DFT results

With r2SCAN+rVV10, we obtain for C₁₇H₁₇ClN₂O₂ in Pc, #7 a distance to the next valence band of 0.00 eV. With r2SCAN+rVV10, we obtain for CsCuIn₂Br₈ in R3̄, #148 a calculated band gap of 1.30 eV. With HSE06 + SOC, we obtain for electrons as charge carriers in bridgmanite (MgSiO₃) a Seebeck coefficient at 900 K (doping 1e+18 per cm³) of -530 μV/K, a Seebeck coefficient at 900 K (doping 1e+19 per cm³) of -333 μV/K and a Seebeck coefficient at 900 K (doping 1e+20 per cm³) of -152 μV/K. With PBEsol+DMFT, we obtain for a Fe(101̄0) slab in P6/mmm, #191 (4.5 Å slab) a largest lasting moment of a d shell in the paramagnet of 2.277 μB and a largest instantaneous moment of a d shell of 2.618 μB. With r2SCAN+U, we obtain for A-site-ordered perovskite NdCu₃Fe₄O₁₂ a shear modulus of 103 GPa and a Young's modulus of 266 GPa. With DFT-r2SCAN, we obtain for Pd₃Te in Fm3̄m, #225 an elastic constant (C11) of 150 GPa, an elastic constant (C12) of 144 GPa and an elastic constant (C44) of 54.4 GPa. With DFT-r2SCAN, we obtain for NbWB in Cmcm an absorption of a small sphere in water (400 to 700 nm) of 11 μm²/μm³ and an absorption of a small sphere in water (700 to 1350 nm) of 4.5 μm²/μm³. Calculations on the point defect Va_S in CuNbS₃ in Pnma, #62 (Wyckoff 4c, x = 0.42, y = 0.25, z = 0.67) with DFT-HSE06 (remark: further charges may be stable) yield a transition level above valence band (+2/+1) of 0.75 eV and a transition level below conduction band (+2/+1) of 0.27 eV. Calculations on Rb2CuBrCl3 in Aea2 with r2SCAN+U+rVV10 yield a volume of 28.7 Å³/atom. Calculations on MnGe₂F₆ in C2/c, #15 with r2SCAN+U+rVV10 yield a Neel temperature of 1.5 K, a mean field temperature of 2.5 K, a Curie Weiss temperature of -3.1 K, a magnon bandwidth of 0.27 meV, a fastest magnon speed of 0.13 km/s and a slowest magnon speed of 0.08 km/s. Calculations on ZrCoBN in P4/nmm, #129 with DFT-r2SCAN yield a plasma frequency of 4.30 eV, a rms Fermi velocity of 3.48 ×10⁵ m/s, a resistivity times mean free path of 10.2 ×10⁻¹⁶ Ω m², a lowest plasma frequency of 4.25 eV, a highest plasma frequency of 4.32 eV and a resistivity times mean free path along best axis of 9.97 ×10⁻¹⁶ Ω m². Calculations on As₂₂Sb₂₂Te₃₂Se₂₄ glass (at.%) with r2SCAN+rVV10 (remark: a learned potential made the glass) yield a harmonic heat capacity (100 K) of 0.189 J/(g K), a harmonic heat capacity (150 K) of 0.215 J/(g K), a harmonic heat capacity (200 K) of 0.226 J/(g K), a harmonic heat capacity (250 K) of 0.231 J/(g K), a harmonic heat capacity (300 K) of 0.234 J/(g K) and a harmonic heat capacity (400 K) of 0.238 J/(g K).